Simulation summary

SCAN gives NbMo2Al9 (space group Fmmm, No. 69) a cell volume V of 724.7 Å³, a number of atoms in the cell of 48 and a volume per atom of 15.10 Å³. r²SCAN predicts that ThCo2Al10 (space group Cmcm, No. 63) has a cell volume V of 810.7 Å³ and a number of formula units Z of 4. LDA predicts that orthorhombic barium bromide has a cell volume V of 374.4 Å³ and a number of formula units Z of 4. TM predicts that K2NbRuO6 (space group Fm-3m, No. 225) has a cell volume V of 490.3 Å³, a number of atoms in the cell of 40 and a volume per atom of 12.26 Å³. PBEsol predicts that bismuthinite (bismuth sulfide) (space group Pnma, No. 62) has a cell volume V of 485.2 Å³, a number of atoms in the cell of 20 and a volume per atom of 24.26 Å³. r²SCANh gives CaPdH2 (space group P4/mmm, No. 123) a cell volume V (Z = 1) of 48.04 Å³ and a volume per atom of 12.01 Å³. HSE06 gives lithium iron(III) oxide (space group Pnma, No. 62) a cell volume V (Z = 4) of 141.3 Å³ and a volume per atom of 8.830 Å³. rev-vdW-DF2 gives nitrous oxide (space group Pnma, No. 62) a cell volume V of 183.1 Å³ and a number of formula units Z of 4. r²SCAN+rVV10 gives PdB2O4 (space group C2/c, No. 15) a cell volume V (28 atoms) of 243.0 Å³. PBEsol predicts that calcium metaniobate (space group C2/m, No. 12) has a cell volume V (18 atoms) of 245.3 Å³. MACE-MPA-0 (machine-learned potential) gives Zr2CN4 (space group P-3m1, No. 164) a cell volume V (Z = 1) of 89.71 Å³. r²SCAN+rVV10 predicts that KH3PO4F (space group P3, No. 143) has a cell volume V (10 atoms) of 108.7 Å³.